Computed values

Crystal & Symmetry & Case & Method & Remark & Surface energy [J/m2] & lab value \\
\hline
Ca2Ni & Cmcm & (001) surface, 4.0 Å film & LDA & doubtful: it includes the strain energy of another functional's geometry & 0.78 & - \\
MoNb$_8$ & Fmmm & (010) face & r2SCAN+rVV10 & - & 2.77 & - \\
delafossite InCuO$_2$ & R$\bar{3}$m & (01$\bar{1}$2) face & r2SCAN+rVV10 & - & 0.97 & - \\
Mn3TaN4 & P-43m & (110) surface & r²SCAN & - & 1.81 & - \\
ZnCd$_2$Te$_3$ & Cc & (010) face & r2SCAN+rVV10 & - & 0.39 & - \\
Sn$_6$Mn$_6$Sm & P6/mmm & (20$\bar{2}$1) face & r²SCAN & - & 0.93 & - \\
CoTmGe$_2$ & Cmcm & (131) face, no spin & r²SCAN & - & 1.15 & - \\
Cu$_3$P & P6$_3$cm & (0001) face & r2SCAN+rVV10 & - & 1.17 & - \\
A15 V$_3$Sb & - & (310) face & PBEsol & - & 2.41 & - \\
Al$_5$Co$_2$Ho$_3$ & P4/mbm & (310) face & r²SCAN & - & 1.58 & - \\
CdGaAlSiAs4 & I-4 & (100) surface & r²SCAN & - & 0.91 & - \\
orthorhombic SmRu₂B₂ & Fddd, orthorhombic & (001) surface plane, Ru termination above SmB₂ & r²SCAN & - & 2.18 & - \\
Nb2VC2 & C2/m & (201) surface & PBEsol & - & 2.53 & - \\
CoSrGe$_2$ & R$\bar{3}$m & (11$\bar{2}$0) face, 6.0 Å film & vdW-DF-cx & doubtful: it includes the strain energy of another functional's geometry & 1.20 & - \\
ZnMgCaP$_2$ & P3m1 & (10$\bar{1}$2) face & r2SCAN+rVV10 & - & 0.96 & - \\
Bi3AsSe3 & P21/m & (10-3) surface & r²SCAN & - & 0.16 & - \\
ordered MgTe$_{0.8}$Se$_{0.2}$ & P3m1 & (01$\bar{1}$1) face & r2SCAN+rVV10 & perhaps lowered by a distortion & 0.51 & - \\
GdLuO3 & Pnma & (100) surface, ending in 2 O over GdO & r²SCAN & - & 1.31 & - \\
SrYAgSSe2 & Cmcm & (110) surface, 11.8 Å film & r2SCAN+rVV10 & - & 0.87 & - \\
alpha-cristobalite SiO$_2$ & P4$_1$2$_1$2 & (001) face, 7.0 Å film & LDA & doubtful: it includes the strain energy of another functional's geometry & 2.16 & SiO2 (amorphous): mean surface energy = 0.259 J/m² (296 K, surface enthalpy, dried precipitated silica gel, heat of solution calorimetry) \\
Pt8Zn & I4/mmm & (411) surface & r²SCAN & - & 1.83 & - \\
InPd$_5$As & P4/mmm & (112) face, terminated by 2 Pd, with PdInAs beneath & r²SCAN & - & 1.27 & - \\
AlB$_2$ & P6/mmm & (10$\bar{1}$1) face, 10.2 Å film & HISS & doubtful: it includes the strain energy of another functional's geometry & 1.69 & - \\
Ni$_7$Si & Fm$\bar{3}$m & (110) face & r²SCAN & - & 2.44 & - \\
ordered Sn$_{0.25}$Ge$_{0.75}$ & P$\bar{4}$m2 & (111) face & r2SCAN+rVV10 & - & 1.05 & - \\
Be$_6$Ni$_2$Si & I4$_1$/amd & (116) face, no spin & r²SCAN & - & 2.11 & - \\
CuHf$_3$Si$_3$ & C2/m & (312) face & r²SCAN & - & 2.04 & - \\
ordered Hf$_{0.5}$Zr$_{0.5}$O$_2$ & P4/nbm & (100) face, terminated by 2 O, with HfZr beneath & r²SCAN & - & 1.62 & - \\
Al$_{18}$Ni$_9$Mn$_8$Mo & C2/m & (11$\bar{1}$) face & r²SCAN & - & 1.65 & - \\
PtPdSb$_2$ & P$\bar{3}$m1 & (10$\bar{1}$0) face, 14.3 Å film & HSE06 & doubtful: it includes the strain energy of another functional's geometry & 0.66 & - \\
CuBiSe$_2$ & P3m1 & (01$\bar{1}$2) face & r2SCAN+rVV10 & - & 0.43 & - \\
Al$_5$Cu & P4/mmm & (101) face, 10.9 Å film & EAM (force field) & - & 1.18 & - \\